InTe (indium monotelluride) (R-3m), arsenic atom occupying a tellurium lattice site / r2SCAN+rVV10 with HSE06 band edges / transition level above valence band (0/-1): 0.03 eV / transition level below conduction band (0/-1): 0.93 eV
YF3 (yttrium fluoride) (P-3c1), interstitial fluorine / r2SCAN with HSE06 band edges / transition level above valence band (+1/0): 0.82 eV / transition level below conduction band (+1/0): 9.20 eV / transition level above valence band (0/-1): 2.35 eV / transition level below conduction band (0/-1): 7.67 eV